With r2SCAN+U, we obtain for monoclinic ZnGe2VO6 (No. 14) an E_f of -1.93 eV atom⁻¹. With r2SCAN, we obtain for tetragonal CeYO2Te (No. 107) an energy separation between the spin-up and spin-down valence band maxima of 1.24 eV and an onset of opposite-spin states above the bottom of the conduction band of 0.29 eV. Calculations on a neutral Hf vacancy in HfNiAl (P-62m) (Hf-rich) with r2SCAN yield a formation energy without structural relaxation of 4.06 eV. With r2SCAN with the coupling to phonons, we obtain for Ti6NbCN6 (R3m) (spin-orbit: if heavy) a r2SCAN electronic specific heat coefficient γ, including any spin-orbit correction of 26.02 mJ/(mol K²). With r2SCAN, we obtain for SiO2 with a Ru3Zr overlayer (remark: a learned potential made the glass) a WF_eff of 4.10 eV, a vacuum work function of the separated metal slab of 3.79 eV and an unrelaxed work of separation of 1.72 J m⁻². Calculations on monoclinic CuPdTe4 (No. 10) with r2SCAN yield a distance between the nearest copper and tellurium atoms of 2.61 Å and a distance between the nearest palladium and tellurium atoms of 2.65 Å. Calculations on Pd6Ag5Zn (Cmmm) with r2SCAN yield a g(E_F) of 0.39 per eV per atom. Calculations on rhombohedral Sr2AgGa (No. 160) with r2SCAN yield a mean atomic volume of 36.2 Å³/atom. Calculations on rhombohedral Zn5Se4S (No. 160) with r2SCAN yield a magnetic moment per atom of 0.00 μB per atom. Calculations on rhombohedral Sc4MgRh2Zn (No. 166) with r2SCAN yield an absorptive part of the interband relative permittivity at 3 eV of 12 and an absorptive part of the interband relative permittivity at 5 eV of 7.8. Calculations on triclinic (P3N5H5Cl4)(P2O2NCl4) (No. 2) with r2SCAN+rVV10 yield an E_f of -0.84 eV atom⁻¹. Calculations on monoclinic Cs2AsP2 (No. 12) with PET-OMat-S (machine-learned potential) yield a bulk modulus of 12 GPa.